First-principles data

Task: estimate the r²SCAN result for Fe3Ge2 (space group R-3m).
Answer: dω_max/dP 5.2 cm-1/GPa, Grüneisen parameter γ_i of the highest-wavenumber mode 2.00, lowest mode Grüneisen constant from 50 cm-1 upwards 0.47 and bulk modulus (K) 122 GPa

Q: What does r²SCAN+rVV10 give for zirconium pentatelluride (space group Cmcm)?
A: The dω_max/dP is 3.1 cm-1/GPa, the Grüneisen parameter γ_i of the highest-wavenumber mode is 0.29, the lowest mode Grüneisen constant from 50 cm-1 upwards is -0.25 and the bulk modulus (K) is 22 GPa.

Task: estimate the r²SCAN+rVV10 result for BiSbF8 (space group P2_1/m).
Answer: dω_max/dP 3.8 cm-1/GPa, Grüneisen parameter γ_i of the highest-wavenumber mode 0.20, lowest mode Grüneisen constant from 50 cm-1 upwards -0.5 and bulk modulus (K) 36 GPa

Task: estimate the r²SCAN result for K2CdO2 (space group Pbcn).
Answer: dω_max/dP 9.2 cm-1/GPa, Grüneisen parameter γ_i of the highest-wavenumber mode 0.94, lowest mode Grüneisen constant from 50 cm-1 upwards -0.9 and bulk modulus (K) 46 GPa

Task: estimate the r²SCAN result for Pt2CdZn (space group P4/mmm).
Answer: dω_max/dP 2.5 cm-1/GPa, Grüneisen parameter γ_i of the highest-wavenumber mode 2.06, lowest mode Grüneisen constant from 50 cm-1 upwards 2.06 and bulk modulus (K) 175 GPa

Q: What does r²SCAN give for lanthanum gadolinium oxide (space group Pnma)?
A: The dω_max/dP is 4.8 cm-1/GPa, the Grüneisen parameter γ_i of the highest-wavenumber mode is 1.10, the lowest mode Grüneisen constant from 50 cm-1 upwards is -4.5 and the bulk modulus (K) is 136 GPa.

Task: estimate the r²SCAN+rVV10 result for LaCuSb2 (space group P4/nmm).
Answer: dω_max/dP 4.4 cm-1/GPa, Grüneisen parameter γ_i of the highest-wavenumber mode 1.84, lowest mode Grüneisen constant from 50 cm-1 upwards 1.1 and bulk modulus (K) 72 GPa

Q: What does r²SCAN give for ZnBe2Te3 (space group Cc)?
A: The dω_max/dP is 11.7 cm-1/GPa, the Grüneisen parameter γ_i of the highest-wavenumber mode is 1.39, the lowest mode Grüneisen constant from 50 cm-1 upwards is -0.5 and the bulk modulus (K) is 56 GPa.

Q: What does r²SCAN give for LaBiCu2O2S2 (space group P4mm)?
A: The dω_max/dP is 4.0 cm-1/GPa, the Grüneisen parameter γ_i of the highest-wavenumber mode is 0.75, the lowest mode Grüneisen constant from 50 cm-1 upwards is 0.75 and the bulk modulus (K) is 87 GPa.

Q: What does r²SCAN give for Pd5Cu5B2 (space group F-43m)?
A: The dω_max/dP is 5.6 cm-1/GPa, the Grüneisen parameter γ_i of the highest-wavenumber mode is 1.86, the lowest mode Grüneisen constant from 50 cm-1 upwards is 1.4 and the bulk modulus (K) is 188 GPa.

Q: What does r²SCAN+U give for BiMnO4 (space group I4_1/amd) (remark: In frozen waves, with the same functional and other k-points, the mode nearest to the one at 39i cm⁻¹ lies at 25i, so that frequency is doubtful)?
A: The dω_max/dP is 4.0 cm-1/GPa, the Grüneisen parameter γ_i of the highest-wavenumber mode is 0.55 and the bulk modulus (K) is 110 GPa.

Task: estimate the r²SCAN+U result for nickel metavanadate (space group C2/c).
Answer: dω_max/dP 5.2 cm-1/GPa, Grüneisen parameter γ_i of the highest-wavenumber mode 0.38, lowest mode Grüneisen constant from 50 cm-1 upwards -3.1 and bulk modulus (K) 70 GPa

Q: What does r²SCAN+rVV10 give for BaSrSiSe4 (space group P2_1/m)?
A: The dω_max/dP is 4.0 cm-1/GPa, the Grüneisen parameter γ_i of the highest-wavenumber mode is 0.31, the lowest mode Grüneisen constant from 50 cm-1 upwards is 0.2 and the bulk modulus (K) is 34 GPa.

Q: What does r²SCAN give for palladium selenate (space group C2/c)?
A: The dω_max/dP is 2.8 cm-1/GPa, the Grüneisen parameter γ_i of the highest-wavenumber mode is 0.05, the lowest mode Grüneisen constant from 50 cm-1 upwards is -1.3 and the bulk modulus (K) is 14 GPa.

Task: estimate the r²SCAN result for spinel copper thiochromite.
Answer: dω_max/dP 7.4 cm-1/GPa, Grüneisen parameter γ_i of the highest-wavenumber mode 1.87, lowest mode Grüneisen constant from 50 cm-1 upwards -0.2 and bulk modulus (K) 98 GPa

Measurements on TeO2 (P41212) find a bulk modulus of 44.92 GPa (tetragonal, 293 K, adiabatic, Hill average from single-crystal constants, ultrasonic pulse).
Q: What does r²SCAN give for paratellurite (tellurium dioxide)?
A: The dω_max/dP is -0.8 cm-1/GPa, the Grüneisen parameter γ_i of the highest-wavenumber mode is -0.04, the lowest mode Grüneisen constant from 50 cm-1 upwards is -0.13 and the bulk modulus (K) is 40 GPa.